SrMg4Rh2 (P4_2/mnm, no. 136) by r2SCAN => average Bader charge of Sr 1.33 e, average Bader charge of Mg 1.35 e, average Bader charge of Rh -3.36 e
PbO2 (I41/amd) by r2SCAN => G 25.9 GPa, E 72.1 GPa, Poisson's ratio σ 0.39, density 8.27 g/cm^3, bulk modulus −V(∂P/∂V) 112 GPa, Ranganathan–Ostoja-Starzewski anisotropy index 1.6; vs measured: PbO2 (III): bulk modulus = 223 GPa; PbO2 (β, P42/mnm): density = 9.375 g/cm³ (single crystal)
Ni2Zn5 (P4/mbm) by r2SCAN => ρλ along the worst axis 12.0 ×10⁻¹⁶ Ω m²
Ir2In3 (P-3m1, no. 164) by RPA@r2SCAN => ΔEf -0.20 eV/atom
FrNb(PO4)2 (C2/m, no. 12) by r2SCAN shifted to the HSE06 gap => long-wavelength refractive index 1.73, ε_inf 3.00, real part of the complex refractive index at 589 nm 1.77, long-wavelength birefringence 0.031, birefringence value (Δn) at λ = 589 nm 0.040, Abbe number 25
La6TeBr8 (R-3, no. 148) by r2SCAN+rVV10 => interband imaginary permittivity ε″ at 0.5 eV 22, interband imaginary permittivity ε″ at 0.75 eV 7.3, interband imaginary permittivity ε″ at 1 eV 4.9, interband imaginary permittivity ε″ at 1.25 eV 7.3, interband imaginary permittivity ε″ at 1.5 eV 9.5, interband imaginary permittivity ε″ at 2 eV 8.8
RbAgBiCl6 (C2, no. 5) by r2SCAN+rVV10 => number of 4p electrons per rubidium atom in filled states 6.0, occupied Rb 4p band center relative to the valence band maximum -8.93 eV, number of 4d electrons per silver atom in filled states 9.5, occupied Ag 4d band center relative to the valence band maximum -3.05 eV, number of 6s electrons per bismuth atom in filled states 2.0, occupied Bi 6s band center relative to the valence band maximum -8.90 eV
Mg2Al2S2Se3 (P-3m1) by r2SCAN+D3(BJ) => CBM effective mass 0.39 m0
rocksalt barium monoxide (Fm-3m, no. 225) by r2SCAN => net magnetic moment μ 0.00 μB/atom
Ti6CoSb2 (P-62m) by r2SCAN (remark: metallic, and in good metals electrons carry most of the heat) => Pugh ratio (K/G) 1.79, longitudinal wave speed cL 5.85 km s⁻¹, shear sound velocity 3.31 km s⁻¹, average sound velocity 3.68 km s⁻¹, Debye temperature TD 424 K, lower limit of lattice thermal conductivity 1.0 W/m·K
MgMn2AuN (P4/mmm, no. 123) by r2SCAN => interband imaginary permittivity ε″ at 0.5 eV 33, interband imaginary permittivity ε″ at 0.75 eV 27, interband imaginary permittivity ε″ at 1 eV 20, interband imaginary permittivity ε″ at 1.25 eV 10, interband imaginary permittivity ε″ at 1.5 eV 9.7, interband imaginary permittivity ε″ at 2 eV 12
MgSe0.622S0.378 (F-43m), random alloy by HSE06 => computed SOC-corrected band gap 3.75 eV, computed band-gap bowing 0.68 eV